{"compound": "tetragonal AgAuLu", "space_group": "I4mm, tetragonal", "method": "r²SCAN", "C13 [GPa]": 76.49, "C33 [GPa]": 192.6, "C44 [GPa]": 43.71, "isotropic Poisson ratio (VRH)": 0.319, "polycrystalline P-wave velocity [km/s]": 3.502, "transverse sound velocity vt of the polycrystalline aggregate [km/s]": 1.807}
{"compound": "trigonal I2SSr2", "space_group": "P-3m1, trigonal", "method": "vdW-DF2", "C13 [GPa]": 9.42, "C33 [GPa]": 24.45, "C44 [GPa]": 5.55, "isotropic Poisson ratio (VRH)": 0.283}
{"compound": "tetragonal AgSnY2", "space_group": "P4/mmm, tetragonal", "method": "GGA-PBEsol", "C13 [GPa]": 66.85, "C33 [GPa]": 86.26, "C44 [GPa]": 41.16, "orientationally averaged unscreened plasma frequency [eV]": 3.439, "ωp (basal plane) [eV]": 3.574, "Drude ħω_p (c-axis component) [eV]": 3.153}
{"compound": "rhombohedral Br6GaNb", "space_group": "R-3, rhombohedral", "method": "GGA-PBEsol", "C13 [GPa]": 7.97, "C33 [GPa]": 25.60, "C44 [GPa]": 11.93, "isotropic Poisson ratio (VRH)": 0.221, "polycrystalline P-wave velocity [km/s]": 2.313, "transverse sound velocity vt of the polycrystalline aggregate [km/s]": 1.385}
{"compound": "rhombohedral I6Li2Te", "space_group": "R-3, rhombohedral", "method": "optB88-vdW", "C13 [GPa]": 7.59, "C33 [GPa]": 20.77, "C44 [GPa]": 6.00, "isotropic Poisson ratio (VRH)": 0.262}